| Formula | Symmetry | Functional | Result |
|---|---|---|---|
| monoclinic Rb$_3$Pu$_2$ZrSe$_6$ | C2/m, no. 12 | r2SCAN+rVV10 | unit-cell volume 723.8 Å³; number of formula units Z 2 |
| rhombohedral In$_2$Al$_2$N$_3$P | R3m, no. 160 | GGA-PBEsol | unit-cell volume (hexagonal axes) 353.0 Å³; number of formula units Z 3 |
| tetragonal EuScSb | I4/mmm, no. 139 | r²SCAN | unit-cell volume 343.2 Å³; number of formula units Z 4 |
| Na2Sb2TeSe3 | Pm | PET-OMat-S (machine-learned potential) | unit-cell volume 223.9 Å³; number of formula units Z 1 |
| VCoGe | F-43m | GGA-PBEsol | unit-cell volume 161.6 Å³; number of formula units Z 4 |
| KPrS2 | R-3m | HSE | unit-cell volume (hexagonal axes, 12 atoms) 335.0 Å³; volume per atom 27.92 Å³ |
| hexagonal scandium nitride | P$\bar{6}$m2, no. 187 | GGA-PBEsol | unit-cell volume (Z = 1) 22.99 Å³; volume per atom 11.49 Å³ |
| trigonal BiAlO$_3$ | P3m1, no. 156 | SevenNet-0+D3(BJ) (machine-learned potential) | unit-cell volume 65.67 Å³; number of formula units Z 1; volume per atom 13.13 Å³ |
| tetragonal YCuMnGe$_2$ | I$\bar{4}$m2, no. 119 | MACE-MPA-0 (machine-learned potential) | unit-cell volume 175.0 Å³; number of formula units Z 2 |
| tetragonal lanthanum tetraboride | P4/mbm, no. 127 | revPBE+D3 | unit-cell volume 216.6 Å³; number of atoms in the cell 20 |
| monoclinic Ag$_2$HgGeTe$_2$S$_2$ | C2, no. 5 | r2SCAN+rVV10 | unit-cell volume (Z = 2) 429.6 Å³ |
| Li4AlO2 | R-3m | r²SCAN | unit-cell volume (hexagonal axes, 21 atoms) 263.1 Å³ |
| orthorhombic Al$_5$PAs$_4$ | Imm2, no. 44 | optB88-vdW | unit-cell volume 459.7 Å³; number of atoms in the cell 20; volume per atom 22.98 Å³ |
| triclinic TaNb$_2$Mo$_3$Co$_{15}$Pt$_3$ | P1, no. 1 | GGA-PBEsol | unit-cell volume 289.0 Å³; number of formula units Z 1 |
| trigonal Hf$_2$P$_2$S | P$\bar{3}$m1, no. 164 | PET-OMat-S (machine-learned potential) | unit-cell volume (Z = 1) 93.67 Å³ |
| double perovskite Cs$_2$NaInF$_6$ | - | r²SCAN | unit-cell volume 701.6 Å³; number of formula units Z 4 |
| tetragonal Cu$_5$TeS$_4$ | I$\bar{4}$, no. 82 | r2SCAN+rVV10 | unit-cell volume 366.2 Å³; number of formula units Z 2; volume per atom 18.31 Å³ |
| tetragonal Ti$_2$NbN$_3$ | I4/mmm, no. 139 | r²SCAN | unit-cell volume 119.7 Å³; number of atoms in the cell 12 |
| triclinic CuMnCr$_2$O$_6$ | P1, no. 1 | r2SCAN+U | unit-cell volume 96.80 Å³; number of formula units Z 1; volume per atom 9.680 Å³ |
| ScZnPO | R-3m | r2SCAN+rVV10 | unit-cell volume (hexagonal axes, 24 atoms) 348.2 Å³ |
| tetragonal NdNiSi$_3$ | I4mm, no. 107 | PBEsol+U | unit-cell volume (10 atoms) 160.5 Å³ |
| rhombohedral Hg$_5$Te$_4$S | R3m, no. 160 | r²SCAN | unit-cell volume (hexagonal axes) 1004 Å³; number of atoms in the cell 30; volume per atom 33.48 Å³ |
| monoclinic Ba$_3$Sr$_2$Si$_2$N$_6$ | C2/c, no. 15 | r²SCAN | unit-cell volume (52 atoms) 946.4 Å³ |
| hexagonal WSbF | P$\bar{6}$m2, no. 187 | rev-vdW-DF2 | unit-cell volume 108.0 Å³; number of atoms in the cell 6 |